Calculated properties

r2SCAN+rVV10 gives monoclinic Ca<sub>2</sub>YMgTe<sub>4</sub> (P2/m) an absorption of a small sphere in water (400 to 700 nm) of 2.3 μm²/μm³ and an absorption of a small sphere in water (700 to 1350 nm) of 13 μm²/μm³.
r2SCAN+rVV10 gives C14H14N2O2S (P-1) a distance to the next valence band of 0.03 eV.
r2SCAN + SOC predicts that Cu2SnS3 (Cmc21) (remark: The undoped crystal's own electrons and holes change the coefficient by 10 μV/K or more up to 10¹⁹ per cm³ at 300 K, up to 10²⁰ at 600 K and up to 10²⁰ at 900 K, and the second set's often at heavier doping and lower temperature too. Those values, of which some even have their sign reversed, hang on the gap, and on giving electrons and holes the same relaxation time. r2SCAN usually makes a gap too narrow. HSE06 gives these bands a gap of 0.70 eV) has a undoped conductivity over relaxation time (c, 300 K) of 0.64 ×10¹⁸ per Ω m s, a undoped conductivity over relaxation time (c, 600 K) of 2.1 ×10¹⁸ per Ω m s and a undoped conductivity over relaxation time (c, 900 K) of 4.2 ×10¹⁸ per Ω m s.
hybrid DFT (HSE06) predicts that tetragonal TiNbO<sub>4</sub> (I4<sub>1</sub>md) has a calculated least direct gap of 1.51 eV.
DFT (r2SCAN) gives VNiGe (Pnma) a mean field temperature of 754 K, a Curie Weiss temperature of -969 K, a magnon bandwidth of 221 meV and a slowest magnon speed of 58 km/s.
DFT (r2SCAN) predicts that TaV2Ga2 (C2/m) has a formation energy of -0.2 eV/atom.
DFT (r2SCAN) predicts that orthorhombic LaAu (Cmcm) has a rms displacement at 298 K (La, a) of 0.104 Å, a rms displacement at 298 K (La, b) of 0.103 Å, a rms displacement at 298 K (La, c) of 0.103 Å, a rms displacement at 298 K (Au, a) of 0.116 Å, a rms displacement at 298 K (Au, b) of 0.114 Å and a rms displacement at 298 K (Au, c) of 0.102 Å.
DFT (r2SCAN) predicts that orthorhombic SrPt<sub>5</sub>Si<sub>2</sub> (Immm) has a shear modulus of 70.6 GPa, a Young's modulus of 185 GPa, a Poisson ratio of 0.31, a density of 13.6 g/cm³, a hydrostatic bulk modulus of 159 GPa and a universal anisotropy index of 0.55.
r2SCAN+rVV10 gives Fm-3m YP(100) on Fd-3m Si(100) a shortest distance across of 2.29 Å and an interface dipole of -0.576 eV.
DFT (r2SCAN) gives orthorhombic CoCu<sub>4</sub>Ti<sub>7</sub> (Cmm2) a density of states within about 0.4 eV of the Fermi level of 1.192 states/eV per atom.
r2SCAN shifted to the HSE06 gap gives triclinic Na<sub>2</sub>BaCuF<sub>8</sub> (P-1) a refractive index at 589 nm (nearly perpendicular to the ac plane) of 1.55, a refractive index at 589 nm (nearly perpendicular to the ab plane) of 1.56 and a refractive index at 589 nm (at 4° from a) of 1.72.
DFT (r2SCAN) gives double perovskite Sr<sub>2</sub>NdBiO<sub>6</sub>(010) surface (outermost layer O, subsurface O and SrO, from the bulk band edges) (remark: 4f levels left out) a surface ionization energy of 6.2 eV.